Fe2TiSi (space group Fm-3m) by DFT (r2SCAN) → unit cell volume 179.5 Å³, number of formula units Z 4
Hg5S4Se (space group R3m) by DFT-PBE → unit cell volume (hexagonal axes) 832.8 Å³, number of atoms in the cell 30
AcTaO4 (space group P21/c, monoclinic) by DFT (r2SCAN) → unit cell volume 343.4 Å³, number of atoms in the cell 24, volume per atom 14.31 Å³
Cd3Zn2Te4Se (space group Cm, monoclinic) by DFT-PBEsol → cell volume 604.5 Å³, number of formula units Z 2, volume per atom 30.22 Å³
MnCr3Ga2 (space group Amm2, orthorhombic) by MACE-MPA-0 (machine-learned potential) → cell volume V 154.9 Å³, number of atoms in the cell 12
Ta2W3 (space group R-3m, rhombohedral) by r2SCAN+SOC → unit cell volume (hexagonal axes, Z = 3) 248.6 Å³
K3LaF6 (space group P21/c, monoclinic) by DFT (r2SCAN) → volume of the unit cell (20 atoms) 395.8 Å³
anti-NiAs-type NbN by DFT-PBE (remark: doubtful) → unit-cell volume (4 atoms) 42.60 Å³
V2AuGe (space group Pmmn, orthorhombic) by DFT (r2SCAN) → volume of the unit cell 121.8 Å³, number of atoms in the cell 8
AuCu2Zn (space group I4/mmm, tetragonal) by DFT (r2SCAN) → cell volume 108.4 Å³, number of atoms in the cell 8
La2ZnIn3 (space group Cm, monoclinic) by DFT (r2SCAN) → unit cell volume 325.6 Å³, number of atoms in the cell 12
Ba2TiTaO6 (space group Fm-3m, cubic) by DFT (r2SCAN) → volume of the conventional unit cell 531.4 Å³, number of formula units Z 4
Hf2Tl (space group P4/nmm, tetragonal) by r2SCAN+rVV10 → cell volume V (6 atoms) 138.4 Å³
Ta3Mo (space group Immm) by DFT-PBEsol → volume of the conventional unit cell 136.0 Å³, number of atoms in the cell 8
AlLa2Y (space group P4/mmm) by DFT (LDA) → unit-cell volume (Z = 1) 114.2 Å³
Mn2V2O9 (space group C2/m, monoclinic) by DFT (r2SCAN) → volume of the conventional unit cell 380.6 Å³, number of atoms in the cell 26, volume per atom 14.64 Å³
α-PbO2-type GeO2 (space group Pbcn, orthorhombic) by DFT (r2SCAN) → unit cell volume (12 atoms) 109.6 Å³, volume per atom 9.130 Å³
ErFeO3 (space group Pnma) by BLYP → cell volume 231.2 Å³, number of atoms in the cell 20, volume per atom 11.56 Å³
half-Heusler LiAlGe by DFT (r2SCAN) → cell volume V (12 atoms) 212.6 Å³
Ti4BC2 (space group Cmcm) by DFT (r2SCAN) → unit cell volume 323.7 Å³, number of formula units Z 4
BaCaAg17 (space group R3m, rhombohedral) by DFT (r2SCAN) → volume of the conventional unit cell (hexagonal axes) 1144 Å³, number of atoms in the cell 57
Pd7Ga (space group Fm-3m) by DFT-PBEsol → volume of the unit cell (Z = 4) 462.2 Å³
V2AgPd5 (space group I4/mmm, tetragonal) by DFT-PBEsol (remark: not the ground state) → volume of the conventional unit cell (16 atoms) 231.2 Å³
Zn2SiO4-I by DFT (r2SCAN) → conventional cell volume (hexagonal axes, Z = 18) 1564 Å³